DFT results

r2SCAN predicts that H at an interstitial site (H_i) in Ho2LuNi2 (space group C2/m) (remark: 4f moments left out) has a binding energy of one added H atom of 0.95 eV, a volume that one added H atom takes up of 4.1 Å³ and a change of the cell's net moment with one H atom added of -1.1 μB.

r2SCAN gives interstitial H in Sc2Pt (space group P-62m) a binding energy of one added H atom of 0.43 eV, a volume that one added H atom takes up of 1.3 Å³ and a change of the cell's net moment with one H atom added of 0.00 μB.

r2SCAN gives H at an interstitial site (H_i) in EuCo2Al9 (space group P6/mmm) a binding energy of one added H atom of -0.18 eV, a volume that one added H atom takes up of 2.6 Å³ and a change of the cell's net moment with one H atom added of 0.19 μB.

r2SCAN predicts that H at an interstitial site (H_i) in Rh2Ga9 (space group Pc) has a binding energy of one added H atom of -0.35 eV, a volume that one added H atom takes up of 3.8 Å³ and a change of the cell's net moment with one H atom added of 0.00 μB.